{"compound": "PdNiSi4", "space_group": "R-3m", "method": "r2SCAN", "volume of the unit cell (hexagonal axes) [Å³]": 261.4, "number of formula units Z": 3}
{"compound": "In₂(BF₄)F", "space_group": "P-1", "method": "r2SCAN", "volume of the unit cell [Å³]": 270.4, "number of atoms in the cell": 16}
{"compound": "Pt₂Ag", "space_group": "P6₃/mmc", "method": "r2SCAN", "volume of the unit cell [Å³]": 94.62, "number of formula units Z": 2, "volume per atom [Å³]": 15.77}
{"compound": "K₂Li₃I₅", "space_group": "C2/m", "method": "LDA", "remark": "doubtful: this method may have relaxed the cell to another structure than the given one", "volume of the unit cell [Å³]": 613.1, "number of formula units Z": 2, "volume per atom [Å³]": 30.66}